DFT results

Sr5Ga2Sn5 (C2/m), 119Sn Mössbauer spectrum by r2SCAN meta-GGA → average isomer shift relative to CaSnO3 or SnO2 2.14 mm/s
TiPd4Au2 (C2/m) by r2SCAN meta-GGA → absorptive part of the interband relative permittivity at 3 eV 15, absorptive part of the interband relative permittivity at 5 eV 5.4
YSeO3F (P21/m), -0.75% uniaxial deformation along [100] by r2SCAN meta-GGA → first-shell Y bond distance (max.) 2.401 Å, average transverse strain 0.192 %
monazite-type BiPO4 (P21/c) by r2SCAN meta-GGA → wavenumber ν̃ of the most intense IR line 1058 1/cm, intensity of the strongest infrared line 1057 km/mol, ΣI_IR 6044 km/mol, highest polar LO phonon frequency 1155 1/cm
Ba2CuAsP (Cmc21) by r2SCAN+rVV10 → ρλ along the worst axis 222 ×10⁻¹⁶ Ω m²
TiVMo2O6 (R3), +3.6% (0001) biaxial strain, out-of-plane dimension fixed by r2SCAN+D3(BJ)-ATM (remark: doubtful: the cells may be in different spin or electronic states, so their differences needn't come from the stated change) → N(E) within ~0.2 eV of E_F 0.278 states/eV per atom, spin polarization near the Fermi level 48.10 %, maximum site-projected spin moment 1.596 Bohr magnetons, energy difference ΔE with respect to the unstrained lattice 86.11 meV atom⁻¹, direction-averaged in-plane stress σ_ip (positive for tension) 12.60 GPa
MgPd2 (Pnma) by r2SCAN meta-GGA → u_rms(Mg) along a at 298 K 0.095 Å, root mean square displacement (RMSD) of Mg along the crystallographic b axis at 298 K 0.089 Å, rms thermal displacement of Mg atoms parallel to c at 298 K 0.093 Å, u_rms(Pd) along a at 298 K 0.086 Å, root mean square displacement (RMSD) of Pd along the crystallographic b axis at 298 K 0.083 Å, rms thermal displacement of Pd atoms parallel to c at 298 K 0.087 Å
SrY3Fe4O12 (Pm) by r2SCAN+U → main component V_zz of the EFG tensor at Sr -5.43 ×10²¹ V/m², strontium electric field gradient (EFG) asymmetry parameter 0.48, Sr quadrupolar coupling magnitude 40.0 MHz, highest pure quadrupole resonance frequency of strontium 6.54 MHz
Ti4GeC2P (P-6m2) by DFT (PBEsol) → N(E) within ~0.4 eV of E_F 0.415 states/eV per atom
MgAgSb (I-4c2), Li incorporated on the Mg sublattice by HSE06 hybrid DFT → (0/-) level relative to the valence band maximum 0.00 eV, (0/-) level's depth below the conduction band minimum 0.30 eV
Hf4Ta3C7 (C2/m) by PET-MAD-S 1.6 (machine-learned potential) → modulus of rigidity (Hill average) 157.3 GPa, Hill Young's modulus E_H 385.5 GPa, frequency of the highest optical mode at Γ in the computed cell 641.2 1/cm, VRH Poisson's ratio 0.225, longitudinal sound speed in the polycrystalline material 5.740 km/s, v_t (polycrystal) 3.418 km/s
Mg2MnNb2O8 (C2/c), temperature: 600 K by r2SCAN+U → size of cubic forces relative to harmonic forces in per cent for classical thermal motion 21, percentage contribution of four-phonon processes to the scattering of heat-carrying phonons 12, off-diagonal contribution to lattice thermal conductivity in percent 32
ZnSnBiSb (R3m) by r2SCAN+rVV10 → main component V_zz of the EFG tensor at Bi 79.8 ×10²¹ V/m², bismuth electric field gradient (EFG) asymmetry parameter 0.00, Bi quadrupolar coupling magnitude 814 MHz, highest pure quadrupole resonance frequency of bismuth 136 MHz, main component V_zz of the EFG tensor at Sb -15.7 ×10²¹ V/m², antimony electric field gradient (EFG) asymmetry parameter 0.00
Y3Zn (Immm) by r2SCAN meta-GGA → main component V_zz of the EFG tensor at Zn 1.00 ×10²¹ V/m², zinc electric field gradient (EFG) asymmetry parameter 0.61, Zn quadrupolar coupling magnitude 2.95 MHz, highest pure quadrupole resonance frequency of zinc 0.833 MHz
Nb15Ru (Pm-3m) by r2SCAN meta-GGA → density of electronic states at ε_F 1.18 per eV per atom
amorphous Si4O5N2, O on N's site, mean over sites by HSE06 hybrid DFT (remark: this method missed its lab check in oxides; a learned potential made the glass; HSE06 spreads holes too much in silica; often inside a band) → vertical charge transition level above the VBM, charge 0 to -1 5.78 eV, vertical charge transition level below the CBM, charge 0 to -1 -0.29 eV
Sc2SnO (R-3m) by r2SCAN meta-GGA → crystallographic density D_x 5.555 g/cm3, mean nearest-neighbour distance 2.441 Å, lattice constant a 3.314 Å, unit-cell edge length c 21.18 Å, ⟨d⟩ from the O site to its 6 NNs 2.241 Å
MgPd14Ga (P4/mmm) by r2SCAN meta-GGA → avg. Bader charge (Mg) 1.62 e, avg. Bader charge (Pd) -0.17 e, avg. Bader charge (Ga) 0.72 e
CaFeF5 (P21/c) by r2SCAN+U → stiffness matrix element C46 11.0 GPa
ZnIrTaO6 (P42nm) by r2SCAN shifted to the HSE06 gap → static refractive index n(0) 2.76, optical permittivity ε_opt 7.60, refractive index at 589 nm 3.45, long-wavelength Δn 0.071, Δn(589 nm) 0.549, E_onset (direct absorption, α = 1/μm) 1.57 eV
VSnS2Se2 (C2/m) by HSE06 hybrid DFT → magnetic moment 0.17 μ_B/atom
Ti6Al3C2N (P6322), (0001) in-plane biaxial strain of +0.75% by r2SCAN meta-GGA → lattice strain Δd/d_0 of the (0001) planes -0.372 %
FrTiCl3 (C2/m) by r2SCAN+U+rVV10 → electron effective mass along b 7.7 m_e, m_e* along c 16 m_e
MgB2F8 (C2/m), sheet, 2 layers by SevenNet-l3i5+D3(BJ) (machine-learned potential) → energy of cleavage 0.16 J m-2